RuMgO4 (I4_1/amd) by DFT (PBEsol) → ΔEf -1.4 eV per atom
Pt2Mo-type MoNi2 (Immm), -1.5% biaxial strain in the (001) plane by HSE06 hybrid DFT → min. optical phonon freq. at Γ (imag. as negative) 167.1 cm^-1
Mg3HfPt12 (P4/mmm) by r2SCAN meta-GGA → total DOS at the Fermi energy calculated with SOC 0.81 per eV per atom, cohesive energy per atom with spin-orbit coupling (SOC) 5.30 eV per atom
AcRb2CsF6 (C2/m) by r2SCAN meta-GGA → convex hull distance ΔE_hull 88 meV/atom, energy of cohesion 4.58 eV per atom, mass density 4.24 g/cc, E_form (SOC) -3.478 eV per atom